DFT results

Formula	Symmetry	Theory	Result
CdBe2O3	Pbcn, orthorhombic	DFT (r2SCAN)	unit cell volume 217.2 Å³; number of atoms in the cell 24; volume per atom 9.050 Å³
Ca4ZnO5	I4, tetragonal	rigid-ion Morse (force field)	unit cell volume 256.9 Å³; number of formula units Z 2
Gd7HfV7SiO32	Fmm2, orthorhombic	hybrid DFT (HSE06)	unit cell volume 2561 Å³; number of atoms in the cell 192; volume per atom 13.34 Å³
Hf2TiV6Mn3	Immm, orthorhombic	DFT (PBEsol)	unit cell volume 328.6 Å³; number of formula units Z 2
SrCu2Al3	Cmcm, orthorhombic	DFT (r2SCAN)	unit cell volume (24 atoms) 439.0 Å³
LiAg2NbS4	P-42m	optB88-vdW	unit cell volume (8 atoms) 220.6 Å³; volume per atom 27.58 Å³
K3LiCu2F9	P-3m1, trigonal	DFT (r2SCAN)	unit cell volume (Z = 1) 186.8 Å³
InAl4P4Sb	Imm2	GFN1-xTB (tight binding)	unit cell volume 463.2 Å³; number of atoms in the cell 20; volume per atom 23.16 Å³